## Bi4 Rb1 S6 (space group Cmcm, #63)
r2SCAN+rVV10 results
density of states at the Fermi level: 0.16 per eV per atom

## La2NiGeN (space group P21/m)
r²SCAN results
density of states at the Fermi level: 0.46 per eV per atom

## Y2TaMnSi2 (space group P-4m2)
r²SCAN results
density of states at the Fermi level: 0.44 per eV per atom

## Cu3 Mn2 Sb4 (space group P63/mmc, #194)
r²SCAN results
density of states at the Fermi level: 0.27 per eV per atom